Calculated properties

| Formula | Symmetry | Theory | Result |
|---|---|---|---|
| ZrTiGa2 | Pmmm | DFT (r2SCAN) | unit cell volume (4 atoms) 68.52 Å³ |
| Mg17Al11Sn | Cm | DFT (r2SCAN) | unit cell volume 1163 Å³; number of atoms in the cell 58; volume per atom 20.06 Å³ |
| Cu3Au2Sn | C2, #5 | r2SCAN+SOC | unit cell volume 183.1 Å³; number of formula units Z 2 |
| HgCd3 | R-3m, #166 | r2SCAN+rVV10 | unit cell volume (hexagonal axes) 261.6 Å³; number of formula units Z 3 |
| α-Ga2O3 | R-3c | DFT (PBEsol) | unit cell volume (hexagonal axes, Z = 6) 292.1 Å³ |
| Ba4N2ClI | R-3m, #166 | PET-OMat-S (machine-learned potential) | cell volume (hexagonal axes) 736.8 Å³; number of formula units Z 3; volume per atom 30.70 Å³ |
| Zn2Si2C3 | R3m | optB88-vdW | conventional cell volume (hexagonal axes, Z = 3) 242.2 Å³; volume per atom 11.53 Å³ |
| NiCoPd6 | P4/mmm | SevenNet-l3i5 (machine-learned potential) | cell volume (Z = 1) 117.0 Å³ |
| SrFePdAs2 | I-4m2, #119 | DFT (r2SCAN) | volume of the unit cell (10 atoms) 202.6 Å³; volume per atom 20.26 Å³ |
| Ta3Re | Fm-3m | DFT (r2SCAN) | cell volume (16 atoms) 270.4 Å³ |
| Al5Ga3P6Sb2 | Cm | PET-OMAD-S (machine-learned potential) | unit-cell volume 710.3 Å³; number of formula units Z 2 |
| L12 PdCu3 | Pm-3m | DFT (r2SCAN) | cell volume (Z = 1) 49.56 Å³ |
| chalcopyrite CdSiAs2 | I-42d | DFT (r2SCAN) | unit cell volume 383.2 Å³; number of atoms in the cell 16; volume per atom 23.95 Å³ |
| NaTiIrSn | F-43m, #216 | DFT (PBEsol) | conventional cell volume 264.0 Å³; number of atoms in the cell 16; volume per atom 16.50 Å³ |
| Y4RuZn3 | P4/mmm, #123 | hybrid DFT (HSE06) | volume of the conventional unit cell (Z = 1) 177.4 Å³; volume per atom 22.18 Å³ |
| Na2SeO | P63mc, #186 | DFT-LDA | cell volume V 139.5 Å³; number of formula units Z 2 |
| B20 RuSi | - | DFT (r2SCAN) | cell volume 104.2 Å³; number of atoms in the cell 8 |
| CuAu-ordered InGaP2 | - | LAK | cell volume V 94.98 Å³; number of formula units Z 1 |
| Tl2PdHgCl6 | C2/m, #12 | MACE-MPA-0 (machine-learned potential) | volume of the unit cell (20 atoms) 675.8 Å³ |
| KInSe2 | I4/mcm, #140 | DFT-LDA | unit cell volume 413.7 Å³; number of atoms in the cell 16 |
| Pd2GeSi | Fm-3m, #225 | DFT (r2SCAN) | volume of the conventional unit cell 236.5 Å³; number of atoms in the cell 16; volume per atom 14.78 Å³ |
| Ca3Al4Ga2 | P-62m, #189 | r2SCAN+rVV10 | cell volume (9 atoms) 193.6 Å³; volume per atom 21.51 Å³ |
| Nb2TaSiGe5 | C2, #5 | DFT (PBEsol) | volume of the unit cell 280.7 Å³; number of atoms in the cell 18; volume per atom 15.59 Å³ |
| Ca8Zn6CdIn | Cmmm, #65 | DFT (PBEsol) | unit-cell volume 784.7 Å³; number of formula units Z 2 |
| TaPd6Sb | P4/mmm, #123 | hybrid DFT (HSE06) | volume of the unit cell (Z = 1) 125.4 Å³ |
| Ni4GaP | Pmc21, #26 | DFT (r2SCAN) | cell volume V 136.6 Å³; number of formula units Z 2 |
| ScTiGe4 | Amm2, #38 | DFT (PBEsol) | unit cell volume 200.2 Å³; number of atoms in the cell 12 |
| Ac(HF2)3 | Pm-3, #200 | hybrid DFT (HSE06) | conventional cell volume (Z = 1) 106.7 Å³ |
| Pb2SiGe7 | Imm2, #44 | DFT (PBEsol) | unit cell volume 512.1 Å³; number of formula units Z 2 |
| Ni2AuPb | P4/mmm, #123 | SevenNet-0 (machine-learned potential) | unit-cell volume (Z = 1) 63.59 Å³ |
| Mg3BeN2O | P4/mmm | PET-OMAD-S (machine-learned potential) | volume of the unit cell 71.94 Å³; number of formula units Z 1; volume per atom 10.28 Å³ |
| beta-NaFeO2 | - | PBE+U | cell volume (16 atoms) 225.4 Å³ |